Computed values

With r2SCAN+rVV10, we obtain for tetragonal BeGeSb2 (space group I-42d) (600 K) a lattice thermal conductivity of 16 W/m-K, an isotopically pure κ_ph of 16 W/m-K, a lattice contribution to the thermal conductivity with 100 nm grains of 6.3 W/m-K, a phonon thermal diffusivity D_ph of 10 mm²/s, an isochoric heat capacity Cv of 1.60 MJ/(m³ K) and a heat-capacity-weighted anharmonic linewidth-to-frequency ratio in percent of 1.1.

With r2SCAN+U, we obtain for cubic B7BrMn3O13 (space group F-43c) an energy offset ΔE to the next same-spin valence band of 0.00 eV.